DFT results

- Li6Ho(BO3)3 [P21/c], Mg on Ho's site: r2SCAN with HSE06 band edges (remark: further charges may be stable) number of unpaired non-4f electrons (q = 0) 1, number of unpaired non-4f electrons (q = -1) 0.00
- monoclinic GaBiSe [C2/m]: HSE06+D3 volumetric mass density 6.730 g/cm³, mean NN distance 2.565 Å, a-axis lattice constant 12.53 Å, lattice parameter b 3.985 Å, unit-cell edge length c 7.604 Å, conventional unit-cell parameter β 111.5 deg
- skutterudite Ge<sub>3</sub>Ir<sub>2</sub>S<sub>3</sub>, Br-on-S substitution (BrS), site 18f at 0.03 0.19 0.83, in the growth that favours it most: r2SCAN with HSE06 band edges defect formation energy of the +1 charge state for E<sub>F</sub> at the valence band edge 1.17 eV, defect formation energy of the 0 charge state for E<sub>F</sub> at the valence band edge 2.45 eV, defect formation energy of the -1 charge state for E<sub>F</sub> at the valence band edge 3.37 eV
- CoPdP [P4/nmm]: r2SCAN absorption cross section per unit volume of a small sphere in water from 400 to 700 nm 14 μm²/μm³, absorption cross section per unit volume of a small sphere in water from 700 to 1350 nm 5.6 μm²/μm³
- rhombohedral Rb<sub>4</sub>Y<sub>3</sub>InO<sub>8</sub> [R-3m]: r2SCAN+SOC E<sub>g</sub> (r2SCAN+SOC) 3.47 eV
- tetragonal Ni<sub>9</sub>Ge<sub>2</sub>As [P4/mmm]: r2SCAN Ni 3d projected DOS at the Fermi level (states/eV per Ni atom) 0.41, Ge 4s projected DOS at the Fermi level (states/eV per Ge atom) 0.005, Ge 4p projected DOS at the Fermi level (states/eV per Ge atom) 0.14, As 4s projected DOS at the Fermi level (states/eV per As atom) 0.013, As 4p projected DOS at the Fermi level (states/eV per As atom) 0.33
- tetragonal NaLiAl<sub>2</sub>Te<sub>4</sub> [I-4], at 300 K: r2SCAN+rVV10 percentage ratio of third-order to harmonic forces under classical thermal sampling 22, percentage contribution of four-phonon processes to the scattering of heat-carrying phonons 24, coherence contribution to lattice thermal conductivity in percent 6
- Sr3SbBO3 [P63/mmc]: r2SCAN average volume per atom 21 Å3/atom
- monoclinic ordered GaP<sub>0.2</sub>Sb<sub>0.8</sub> [Cm]: M08-HX computed band-gap energy 3.0 eV
- MgGa<sub>2</sub>/α-Ga<sub>2</sub>O<sub>3</sub>(0001) stack: r2SCAN with HSE06 band edges (remark: this method failed its lab check) n-SBH -0.46 eV, p-SBH 5.09 eV
- AgZn14Al [Amm2]: r2SCAN modulus of rigidity (G) 33.4 GPa, elastic modulus (E) 86.6 GPa, Poisson coefficient 0.29, volumetric mass density 7.37 g/cm³, bulk modulus of elasticity 49.3 GPa, universal anisotropy index A^U 5.1
- orthorhombic YNi<sub>2</sub>Ge [Pnma]: r2SCAN density of states at the Fermi energy 0.44 per eV per atom